Simulation summary

La2FeGe2 [C2/m] by DFT (r2SCAN) -> modulus of rigidity 39.0 GPa, Young's modulus E 97.6 GPa, Poisson's ratio (μ) 0.25, density ρ 6.65 g/cm³, modulus of hydrostatic compression 65.2 GPa, universal anisotropy factor AU 0.37
Ba2PtGa5 [Cmcm] by DFT (r2SCAN) -> occupation n_4p per Ga atom 2.2, gallium 4p band centre (filled states only, Fermi level at zero) -2.76 eV
NaMg2InF8 [Cmmm] by DFT (r2SCAN) -> occupation n_5s per In atom 0.4, barycentre of the filled part of the In 5s band referenced to the valence band edge Ev -4.60 eV, occupation n_5p per In atom 0.5, barycentre of the filled part of the In 5p band referenced to the valence band edge Ev -2.90 eV, occupation n_2p per F atom 5.8, barycentre of the filled part of the F 2p band referenced to the valence band edge Ev -1.60 eV
MnNi6Ga [P-6m2] by HISS -> computed Eg 0.00 eV
L12 TiPt3 [Pm-3m] by DFT (r2SCAN) -> plasma frequency ωp 2.41 eV, RMS Fermi velocity 3.70 ×10⁵ m/s, figure of merit ρ0λ 37.0 ×10⁻¹⁶ Ω m²
CdS [R3m], (11-20) surface plane, t_film = 10.3 Å by hybrid DFT (HSE06) -> CBM depth below vacuum 3.97 eV [experimental value: CdS (P63mc): surface electron affinity = 4.5 eV (n-type)]
NiPdIrO6 [P-31c] by r2SCAN+U -> m(Ni) -1.63 μ_B, m(Pd) 0.04 μ_B, m(Ir) 0.99 μ_B, m(O) 0.19 μ_B
ZrO(SeO3) [P212121] by DFT (r2SCAN) -> ε∞ 3.63